DFT-r2SCAN gives Li₂PbO₂ (space group I4/mmm) a net magnetization of 0.0 μB per atom.
DFT-r2SCAN predicts that Ba₂LaAg₂ (space group Cmmm) has a net magnetization of 0.0 μB per atom.
DFT-HSE06 predicts that CuZnRhO3 (space group R3m) has a net magnetization of 0.0 μB per atom.
DFT-r2SCAN gives Fe₂HfSn (space group Fm3̄m) a net magnetization of 0.0 μB per atom.